First-principles data

1. Ag2ZnSiSe4 [I-4]: DFT (r2SCAN) unit-cell volume 385.9 Å³, number of formula units Z 2
2. Zr$_{4}$HfS$_{10}$ (zirconium hafnium sulfide) [No. 71]: DFT (PBEsol) cell volume V 590.5 Å³, number of atoms in the cell 30, volume per atom 19.68 Å³
3. Ta$_{11}$OsSi$_{24}$ (tantalum osmium silicide) [No. 5]: DFT (r2SCAN) unit cell volume 1026 Å³, number of atoms in the cell 72, volume per atom 14.25 Å³
4. NaFe$_{2}$Sb$_{2}$ (sodium iron antimonide) [No. 139]: DFT (PBEsol) conventional cell volume 205.0 Å³, number of formula units Z 2, volume per atom 20.50 Å³
5. SrPtZnAl$_{2}$ intermetallic [No. 107]: optB88-vdW cell volume V 205.7 Å³, number of atoms in the cell 10
6. Cd$_{2}$HgBe$_{2}$S$_{5}$ (cadmium mercury beryllium sulfide) [No. 160]: TM volume of the unit cell (hexagonal axes) 611.6 Å³, number of atoms in the cell 30
7. GaInN$_{2}$ (gallium indium nitride) [No. 156]: DFT (PBE) unit cell volume 166.9 Å³, number of formula units Z 3
8. GaP (gallium phosphide) [No. 166]: PET-OMat-S (machine-learned potential) unit cell volume (hexagonal axes, Z = 6) 252.9 Å³